Ca3La3Sn4 (Amm2)
functional: DFT (r2SCAN)
DOS at EF: 0.38 per eV per atom

Ir4Zn5 (I4/mmm)
functional: DFT (r2SCAN)
DOS at EF: 0.53 per eV per atom

Bi3Mn2NiO9 (C2/c)
functional: r²SCAN+U
DOS at EF: 0.071 per eV per atom

Co10LaZr (Pmmm)
functional: DFT (r2SCAN)
DOS at EF: 0.71 per eV per atom

CuIn4IrSr2 (Amm2)
functional: DFT (r2SCAN)
DOS at EF: 0.45 per eV per atom

PRh2Sn (Pmmn)
functional: DFT (r2SCAN)
DOS at EF: 0.43 per eV per atom

Ca2Rh4Sb3Zn (P-4m2)
functional: DFT (r2SCAN)
DOS at EF: 0.52 per eV per atom

Al3CuPr (I4mm)
functional: DFT (r2SCAN)
DOS at EF: 0.25 per eV per atom

Zr2Cr4Ga3N3 (C2/c)
functional: DFT (r2SCAN)
DOS at EF: 0.58 per eV per atom

Al3CuZr2 (P6/mmm)
functional: DFT (r2SCAN)
DOS at EF: 0.41 per eV per atom

PdPtTe3 (R-3m)
functional: r²SCAN+rVV10
DOS at EF: 0.31 per eV per atom

Ag4YZr (P4/mmm)
functional: DFT (r2SCAN)
DOS at EF: 0.30 per eV per atom

AlIr3Y2 (R-3m)
functional: DFT (r2SCAN)
DOS at EF: 0.47 per eV per atom

Hf2MgN6Zr3 (C2/m)
functional: DFT (r2SCAN)
DOS at EF: 0.25 per eV per atom

Sr6Ge2ON (P21/c)
functional: r²SCAN+rVV10
DOS at EF: 0.59 per eV per atom

Si6TaW2 (C222)
functional: DFT (r2SCAN)
DOS at EF: 0.21 per eV per atom

BiC2Hf4S (P-6m2)
functional: DFT (r2SCAN)
DOS at EF: 0.28 per eV per atom

GaPt6Sc (P4/mmm)
functional: DFT (r2SCAN)
DOS at EF: 0.66 per eV per atom

BPd4Pt2Y2 (I4/mmm)
functional: DFT (r2SCAN)
DOS at EF: 0.49 per eV per atom

TiPd4Zn3 (Pmma)
functional: DFT (r2SCAN)
DOS at EF: 0.36 per eV per atom

C3W2Y2 (C2/m)
functional: DFT (r2SCAN)
DOS at EF: 0.21 per eV per atom

Au3Ge4 (C2/m)
functional: DFT (r2SCAN)
DOS at EF: 0.32 per eV per atom

AuBaInPt (R3m)
functional: DFT (r2SCAN)
DOS at EF: 0.48 per eV per atom

Fe14MnZn (Cmmm)
functional: DFT (r2SCAN)
DOS at EF: 0.72 per eV per atom

La3Pd20Si6 (Fm-3m)
functional: DFT (r2SCAN)
DOS at EF: 0.38 per eV per atom

Mn4Ta5W (P4/mmm)
functional: DFT (r2SCAN)
DOS at EF: 0.51 per eV per atom

CeINbO4 (C2/m)
functional: DFT (r2SCAN)
DOS at EF: 0.65 per eV per atom

Lu5NiPb3 (P63/mcm)
functional: DFT (r2SCAN)
DOS at EF: 0.65 per eV per atom

Ga12Ho4Ni (Im-3m)
functional: DFT (r2SCAN)
DOS at EF: 0.17 per eV per atom

Ta6VMo (I4/mmm)
functional: DFT (r2SCAN)
DOS at EF: 0.93 per eV per atom

Cu2Y (P6/mmm)
functional: DFT (r2SCAN)
DOS at EF: 0.51 per eV per atom

AgIrLa2 (P2_1/m)
functional: DFT (r2SCAN)
DOS at EF: 0.66 per eV per atom